According to r²SCAN, Cs1 Ga1 O8 Se2 (space group #147) has a mean Bader charge on cesium atoms of 0.92 e, a mean Bader charge on gallium atoms of 2.12 e, a mean Bader charge on selenium atoms of 3.01 e and a mean Bader charge on oxygen atoms of -1.13 e.
According to r2SCAN+rVV10, C18H10F6 (space group #2) has a mean Bader charge on carbon atoms of 0.18 e, a mean Bader charge on hydrogen atoms of 0.09 e and a mean Bader charge on fluorine atoms of -0.69 e.
According to r²SCAN, TmPt2Si2 (thulium platinum silicide) (space group #139) has a mean Bader charge on thulium atoms of 1.75 e, a mean Bader charge on platinum atoms of -1.39 e and a mean Bader charge on silicon atoms of 0.52 e.
At the r²SCAN level, HfPd9In2 (space group P4/mmm) shows a mean Bader charge on hafnium atoms of 1.87 e, a mean Bader charge on palladium atoms of -0.39 e and a mean Bader charge on indium atoms of 0.83 e.
According to r²SCAN, Ca2PdAlO6 (space group P21/c) has a mean Bader charge on calcium atoms of 1.60 e, a mean Bader charge on palladium atoms of 1.60 e, a mean Bader charge on aluminum atoms of 2.59 e and a mean Bader charge on oxygen atoms of -1.23 e.
According to r²SCAN, As1 Rh2 Si1 (space group #26) has a mean Bader charge on rhodium atoms of -0.44 e, a mean Bader charge on silicon atoms of 0.80 e and a mean Bader charge on arsenic atoms of 0.09 e.
According to r2SCAN+rVV10, Sr6Bi3Sb (strontium bismuth antimonide) (space group #14) has a mean Bader charge on strontium atoms of 1.38 e, a mean Bader charge on bismuth atoms of -2.07 e and a mean Bader charge on antimony atoms of -2.10 e.
According to r²SCAN, Gd2TiO5 (gadolinium titanium oxide) (space group #14) has a mean Bader charge on gadolinium atoms of 2.18 e, a mean Bader charge on titanium atoms of 2.22 e and a mean Bader charge on oxygen atoms of -1.32 e.